Simulation summary

With PBE0, we obtain for a C–vacancy defect pair (CSi–VSi) in β-N4Si3 (space group P63/m, #176) (remark: C_Si–v_Si(+1) can rearrange into a lower defect; the host may rearrange around C_Si–v_Si(+1); C_Si–v_Si can rearrange into a lower defect) a (+/0) defect level above the top of the valence band of 1.24 eV.

Calculations on C3La2Mo2 (space group P21/c, #14) with r2SCAN yield a lanthanum 5d occupation number per atom of 2.1, a lanthanum 4f occupation number per atom of 0.2, a DOS-weighted average of E − EF over occupied La 4f states of -1.99 eV, a molybdenum 4d occupation number per atom of 5.0, a DOS-weighted average of E − EF over occupied Mo 4d states of -3.26 eV and a carbon 2p occupation number per atom of 3.1.

With r²SCAN+rVV10 with HSE06 band edges, we obtain for Fm-3m LiI(111) on I-42d AgAlTe2(101) a valence band offset Ev(LiI) − Ev(AgAlTe2) of -0.779 eV and a conduction band offset Ec(LiI) − Ec(AgAlTe2) of 2.22 eV.

Calculations on an As vacancy defect (VAs) in As4CdGe2Mg (space group I-4, #82) (defect formation energy minimized over growth conditions) with r²SCAN+rVV10 with HSE06 band edges yield a defect formation energy of the +3 charge state for EF at the valence band edge of 2.46 eV, a defect formation energy of the +2 charge state for EF at the valence band edge of 2.26 eV, a defect formation energy of the +1 charge state for EF at the valence band edge of 1.88 eV, a defect formation energy of the 0 charge state for EF at the valence band edge of 2.14 eV, a defect formation energy of the -1 charge state for EF at the valence band edge of 2.53 eV and a defect formation energy of the -2 charge state for EF at the valence band edge of 3.94 eV.

Calculations on B3Fe4 (space group C2/c, #15) (+4.5% shear, axes [001] and [010]) with LDA yield a density of states within about 0.4 eV of the Fermi energy of 0.641 states/eV per atom, a near-EF spin polarization of -33.10 % and a largest atomic spin magnetic moment of 1.875 μ_B.

Calculations on the 237Np nuclear gamma resonance (NGR) spectrum of Cs2Hg2NpSe5 (space group P2/c, #13) with r²SCAN+rVV10 yield an isomer shift (IS) at the Np site relative to NpAl2 of 1 mm/s.

With r²SCAN+rVV10, we obtain for FrNdSe2 (space group R-3m, #166) a ΔEf of -1.99 eV/atom.

With PBEsol, we obtain for Ga3La2Pt (space group Imm2, #44) a Debye temperature ΘD from the average sound velocity of 223.6 K.

Calculations on C14H14BrF3O2 (space group P-1) with r²SCAN+rVV10 yield an energy spacing of the two uppermost valence bands of 0.08 eV.

Calculations on Br5Cs2Li2Na (space group P1, #1) (+1.5% [100] uniaxial strain) with PET-OMAD-S+D3(BJ) (machine-learned potential) yield a total energy per atom referenced to zero strain of 0.378 meV per atom and a tension-positive uniaxial stress of 0.254 GPa.

Calculations on AgSe (space group Cmcm) with r²SCAN+rVV10 yield an average Bader volume per Ag atom of 22.0 Å^3 and an average Bader volume per Se atom of 26.8 Å^3.

Calculations on Te2V (space group P63mc, #186) ((0001) plane strained biaxially by +1.5%) with PBEsol+DMFT yield a max. long-lived d moment (PM state) of 0.999 μ_B, a largest unscreened (instantaneous) d-shell local moment of 2.134 μ_B and a quasiparticle mass enhancement of 1.983.

Calculations on ClHK2O (space group P21/m, #11) with r²SCAN + spin-orbit coupling yield a VB spin splitting of 0.00 meV, a valence-band spin-splitting strength αv of 0.00 eV Å, an energy separation of the spin-split conduction bands of 0.00 meV and a spin-splitting coefficient αCB of 0.00 eV Å.

Calculations on BaHfN2 (space group P4/nmm, #129) (T = 300 K) with r2SCAN yield an a-axis lattice thermal conductivity of a single 100 nm grain of 5.8 W/(m·K), a single-grain lattice thermal conductivity κl (b axis, 100 nm grain) of 5.8 W/(m·K) and a c-axis κph within one 100 nm crystallite of 3.1 W/(m·K).

Calculations on Cl4KNbO (space group C2, #5) with HSE06 yield a computed min. direct gap of 3.69 eV and a computed Eg (with SOC) of 3.67 eV.

Calculations on FeGa2MnRh4 (space group P4/mmm, #123) with r²SCAN + spin-orbit coupling yield a hardness parameter κ of 0.34 and a spin contribution to the magnetization of 0.98 T.

With PBEsol, we obtain for PtSnY (space group F-43m, #216) a lowest optical-branch frequency at the BZ center (negative for an imaginary mode) of 111.9 1/cm.

With r²SCAN+rVV10, we obtain for O6Sn5 (space group P21/c, #14) a volumetric mass density of 6.05 g cm⁻³, an energy above the convex hull of competing phases of 38 meV per atom and an E_coh of 4.69 eV/atom.

With an optimally tuned hybrid with spin-orbit coupling, we obtain for AgGaSe3Zn (space group Cm, #8) a computed Eg of 1.44 eV.

Calculations on Ba3Ca5 (space group P4mm) with r2SCAN yield a volumetric mass density of 2.48 g cm⁻³.

With r2SCAN, we obtain for the Si3Ti3V2(11-22) surface (space group P63/mcm, #193) a surface energy σ of 2.38 J m⁻².

Calculations on Fe2GaInIr2Ti2 (space group P-4m2, #115) with r2SCAN yield a DOS at the Fermi level of 0.34 per eV per atom.

With r2SCAN, we obtain for Zr2TiSnO8 (space group P2) a band gap pressure coefficient of 25.2 meV/GPa, a computed volume deformation potential of the band gap aV of -4.63 eV, a computed hydrostatic deformation potential of the lowest direct gap (dE/d ln V) of -3.46 eV and an incompressibility K of 184 GPa.

With r²SCAN+rVV10, we obtain for CdS5Sr2U (space group Cmc21, #36) a distance between the nearest cadmium and sulfur atoms of 2.43 Å, a distance between the nearest uranium and sulfur atoms of 2.65 Å and a distance between the nearest strontium and sulfur atoms of 2.98 Å.